Simulation summary

We ran hybrid DFT (HSE06) on monoclinic MnAlW2O8 [Pc, no. 7] and found that its optical permittivity ε_opt is 5.21, its refractive index is 2.28, its n_max − n_min is 0.168, its reflectance R (hν < Eg) is 0.153 and its αel is 17.9 Å³ per formula unit.

We ran hybrid DFT (HSE06) on cubic TaNiGa [F-43m, no. 216] and found that its optical permittivity ε_opt is 25.1, its refractive index is 5.01, its n_max − n_min is 0.000, its reflectance R (hν < Eg) is 0.445 and its αel is 9.82 Å³ per formula unit.

We ran r²SCAN and r²SCAN+rVV10 on AgInSnTe4 [I-4] and found that its optical permittivity ε_opt is 10.6, its ionic part of the relative permittivity is 2.73, its refractive index is 3.26, its n_max − n_min is 0.029, its reflectance R (hν < Eg) is 0.281 and its αel is 43.4 Å³ per formula unit.

As measured, MgS (Fm-3m) has an electronic permittivity of 5.1 (rock salt). When rock-salt magnesium sulfide [Fm-3m, no. 225] is calculated with RPBE, the optical permittivity ε_opt is 5.31.

We ran hybrid DFT (HSE06) on trigonal Ba3Ge6O12N2 [P-3, no. 147] and found that its optical permittivity ε_opt is 3.19, its refractive index is 1.78, its n_max − n_min is 0.007, its reflectance R (hν < Eg) is 0.079 and its αel is 35.0 Å³ per formula unit.

We ran hybrid DFT (HSE06) on monoclinic lutetium niobate [P2/c, no. 13] and found that its optical permittivity ε_opt is 4.40, its refractive index is 2.10, its n_max − n_min is 0.073, its reflectance R (hν < Eg) is 0.126 and its αel is 8.97 Å³ per formula unit.

When tetragonal NbVO5 [P4/nmm, no. 129] is calculated with hybrid DFT (HSE06), the optical permittivity ε_opt is 4.61, the refractive index is 2.15, the n_max − n_min is 0.257, the reflectance R (hν < Eg) is 0.133 and the αel is 12.2 Å³ per formula unit.

We ran r²SCAN and r²SCAN+rVV10 on orthorhombic SrLaAgSeS2 [Cmcm, no. 63] and found that its optical permittivity ε_opt is 5.81, its ionic part of the relative permittivity is 8.98, its refractive index is 2.41, its n_max − n_min is 0.165, its reflectance R (hν < Eg) is 0.171 and its αel is 22.9 Å³ per formula unit.